First-principles data

tetragonal SbTeY (No. 129) by r2SCAN+rVV10 -> E_coh 4.53 eV per atom, density of states at the Fermi level 0.17 per eV per atom, bare Sommerfeld coefficient 1.20 mJ/(mol K²), density 6.70 g/cm³, ΔEf with SOC -1.311 eV per atom
tetragonal OPoU (No. 129) by r2SCAN+rVV10 -> E_coh 6.01 eV per atom, density of states at the Fermi level 0.21 per eV per atom, bare Sommerfeld coefficient 1.47 mJ/(mol K²), density 10.94 g/cm³, ΔEf with SOC -2.169 eV per atom
hexagonal Pt₃Pu₅ (No. 193) by r2SCAN -> E_coh 4.99 eV per atom, density of states at the Fermi level 0.86 per eV per atom, bare Sommerfeld coefficient 16.32 mJ/(mol K²), density 15.46 g/cm³, ΔEf with SOC -0.802 eV per atom; vs experimental value: density = 15.4 g/cm³ (Mn5Si3 type)
cubic Ce₆Mg₂₃Sn (No. 225) by r2SCAN -> E_coh 2.34 eV per atom, density of states at the Fermi level 0.72 per eV per atom, bare Sommerfeld coefficient 50.7 mJ/(mol K²), density 3.22 g/cm³
cubic Cd₄Ce₆Pd₁₃ (No. 229) by r2SCAN -> E_coh 4.28 eV per atom, density of states at the Fermi level 0.41 per eV per atom, bare Sommerfeld coefficient 22.1 mJ/(mol K²), density 9.36 g/cm³
BaRh2Sn (R-3m) by r2SCAN -> E_coh 4.54 eV per atom, density of states at the Fermi level 0.70 per eV per atom, bare Sommerfeld coefficient 6.56 mJ/(mol K²), density 7.57 g/cm³, ΔEf with SOC -0.493 eV per atom
monoclinic As₆Ce₂Sr₃U (No. 12) by r2SCAN+rVV10 -> E_coh 4.69 eV per atom, density of states at the Fermi level 0.90 per eV per atom, bare Sommerfeld coefficient 25.6 mJ/(mol K²), density 6.01 g/cm³, ΔEf with SOC -1.463 eV per atom
orthorhombic GaIn₁₄Zn (No. 65) by r2SCAN -> E_coh 2.33 eV per atom, density of states at the Fermi level 0.44 per eV per atom, bare Sommerfeld coefficient 16.8 mJ/(mol K²), density 7.22 g/cm³
cubic Cs₂I₆InYb (No. 225) by r2SCAN+rVV10 -> E_coh 2.92 eV per atom, density of states at the Fermi level 0.66 per eV per atom, bare Sommerfeld coefficient 15.5 mJ/(mol K²), density 4.74 g/cm³, ΔEf with SOC -1.389 eV per atom
tetragonal Ca₃In₁₂Sn (No. 123) by r2SCAN -> E_coh 2.68 eV per atom, density of states at the Fermi level 0.46 per eV per atom, bare Sommerfeld coefficient 17.3 mJ/(mol K²), density 6.45 g/cm³, ΔEf with SOC -0.286 eV per atom
triclinic Ag₂In₈Sn (No. 2) by r2SCAN -> E_coh 2.55 eV per atom, density of states at the Fermi level 0.42 per eV per atom, bare Sommerfeld coefficient 10.9 mJ/(mol K²), density 7.53 g/cm³, ΔEf with SOC 0.014 eV per atom
monoclinic Mn₈Nb₃Zn (No. 8) by r2SCAN -> E_coh 3.88 eV per atom, density of states at the Fermi level 0.67 per eV per atom, bare Sommerfeld coefficient 19.1 mJ/(mol K²), density 7.54 g/cm³
monoclinic Ga₃In₈ (No. 12) by r2SCAN -> E_coh 2.47 eV per atom, density of states at the Fermi level 0.41 per eV per atom, bare Sommerfeld coefficient 10.7 mJ/(mol K²), density 6.76 g/cm³
tetragonal BiIn₈ (No. 139) by r2SCAN -> E_coh 2.35 eV per atom, density of states at the Fermi level 0.47 per eV per atom, bare Sommerfeld coefficient 10.08 mJ/(mol K²), density 7.60 g/cm³, ΔEf with SOC 0.037 eV per atom
orthorhombic AsOPuSe₂ (No. 49) by r2SCAN -> E_coh 4.41 eV per atom, density of states at the Fermi level 0.50 per eV per atom, bare Sommerfeld coefficient 5.90 mJ/(mol K²), density 7.66 g/cm³, ΔEf with SOC -1.607 eV per atom
tetragonal Ga₂Mn₃Zn (No. 123) by r2SCAN -> E_coh 2.98 eV per atom, density of states at the Fermi level 0.47 per eV per atom, bare Sommerfeld coefficient 6.60 mJ/(mol K²), density 7.26 g/cm³
tetragonal AgLa₂ (No. 139) by r2SCAN -> E_coh 3.76 eV per atom, density of states at the Fermi level 0.98 per eV per atom, bare Sommerfeld coefficient 6.90 mJ/(mol K²), density 6.77 g/cm³
tetragonal NbRu₅V₄ (No. 123) by r2SCAN -> E_coh 5.97 eV per atom, density of states at the Fermi level 0.85 per eV per atom, bare Sommerfeld coefficient 20.1 mJ/(mol K²), density 9.58 g/cm³
rhombohedral CePaSe₂ (No. 166) by r2SCAN -> E_coh 5.58 eV per atom, density of states at the Fermi level 0.95 per eV per atom, bare Sommerfeld coefficient 8.96 mJ/(mol K²), density 8.53 g/cm³, ΔEf with SOC -1.721 eV per atom
monoclinic AmNbO₆Yb₂ (No. 7) by r2SCAN -> E_coh 6.27 eV per atom, density of states at the Fermi level 0.78 per eV per atom, bare Sommerfeld coefficient 18.4 mJ/(mol K²), density 9.68 g/cm³, ΔEf with SOC -3.293 eV per atom
tetragonal Al₂NiV (No. 123) by r2SCAN -> E_coh 4.62 eV per atom, density of states at the Fermi level 0.37 per eV per atom, bare Sommerfeld coefficient 3.52 mJ/(mol K²), density 5.16 g/cm³
CoRh3Ga2 (P4/mmm) by r2SCAN -> E_coh 4.93 eV per atom, density of states at the Fermi level 0.52 per eV per atom, bare Sommerfeld coefficient 7.32 mJ/(mol K²), density 10.56 g/cm³
tetragonal Mn₄SnTi₅ (No. 123) by r2SCAN -> E_coh 4.09 eV per atom, density of states at the Fermi level 0.93 per eV per atom, bare Sommerfeld coefficient 22.0 mJ/(mol K²), density 6.10 g/cm³, ΔEf with SOC -0.134 eV per atom
tetragonal Al₂TaV (No. 123) by r2SCAN -> E_coh 5.24 eV per atom, density of states at the Fermi level 0.39 per eV per atom, bare Sommerfeld coefficient 3.64 mJ/(mol K²), density 7.69 g/cm³, ΔEf with SOC -0.284 eV per atom
tetragonal Cr₂Mn₃Ti (No. 123) by r2SCAN -> E_coh 3.61 eV per atom, density of states at the Fermi level 0.65 per eV per atom, bare Sommerfeld coefficient 9.18 mJ/(mol K²), density 6.17 g/cm³
hexagonal FeMn₃Ta₂ (No. 194) by r2SCAN -> E_coh 5.13 eV per atom, density of states at the Fermi level 0.72 per eV per atom, bare Sommerfeld coefficient 10.20 mJ/(mol K²), density 11.87 g/cm³, ΔEf with SOC -0.088 eV per atom
NbMnFe (Imma) by r2SCAN -> E_coh 4.79 eV per atom, density of states at the Fermi level 0.92 per eV per atom, bare Sommerfeld coefficient 6.48 mJ/(mol K²), density 8.17 g/cm³
hexagonal GaMn₃Ti₂ (No. 194) by r2SCAN -> E_coh 3.88 eV per atom, density of states at the Fermi level 0.81 per eV per atom, bare Sommerfeld coefficient 11.40 mJ/(mol K²), density 6.26 g/cm³
CrRh (C2/m) by r2SCAN -> E_coh 4.59 eV per atom, density of states at the Fermi level 0.75 per eV per atom, bare Sommerfeld coefficient 3.52 mJ/(mol K²), density 9.45 g/cm³
C15 Laves phase CeMg₂ (No. 227) by r2SCAN -> E_coh 2.53 eV per atom, density of states at the Fermi level 0.94 per eV per atom, bare Sommerfeld coefficient 6.66 mJ/(mol K²), density 3.78 g/cm³; vs experimental value: Sommerfeld coefficient = 30 mJ/(mol K²) (MgCu2 type, high-temperature value, from above the magnetic transition), density = 3.907 g/cm³
VRh4Al5 (P4/mmm) by r2SCAN -> E_coh 5.41 eV per atom, density of states at the Fermi level 0.32 per eV per atom, bare Sommerfeld coefficient 7.7 mJ/(mol K²), density 7.35 g/cm³
tetragonal GaMn₄Ti₅ (No. 123) by r2SCAN -> E_coh 4.14 eV per atom, density of states at the Fermi level 0.66 per eV per atom, bare Sommerfeld coefficient 15.7 mJ/(mol K²), density 6.27 g/cm³